compound & symmetry & method & result \\
\hline
Cu2 Ge1 S4 Sr1 & I$\bar{4}$2m & r2SCAN+rVV10 & volume of the unit cell (16 atoms) 320.5 Å³ \\
CoNi2 & P-3m1 & MEAM (force field) & volume of the unit cell (Z = 1) 32.91 Å³ \\
Hf1 N1 S1 Ti1 & P$\bar{3}$m1 & PBEsol & volume of the unit cell 103.6 Å³; number of formula units Z 2 \\
O13 Os4 Pb4 & F$\bar{4}$3m & r2SCAN & volume of the unit cell (84 atoms) 1114 Å³ \\